DFT results

* a-SiO2/largely crystalline HfO2 stack with a dipole layer of 50% In/50% Li oxide, 3.6×10¹⁴ cations cm⁻²: DFT (r2SCAN) (remark: a learned potential made the glass; this method failed its lab check) Vth change -0.477 V, increase in stack thickness 0.856 Å, energy per cation with respect to the bulk crystalline oxide -0.112 eV
* a-SiO2/mostly crystalline HfO2 interface with a 75/25 Zr/Pb mixed-oxide layer: DFT (r2SCAN) (remark: a learned potential made the glass) Vth change -0.246 V, increase in stack thickness 2.746 Å, energy per cation with respect to the bulk crystalline oxide 0.109 eV
* a-SiO2/a-HfO2 (oxide layer: 50% Ac + 50% Ge): DFT (r2SCAN) (remark: a learned potential made the glass) Vth change -0.442 V, increase in stack thickness 3.01 Å, energy per cation with respect to the bulk crystalline oxide -0.364 eV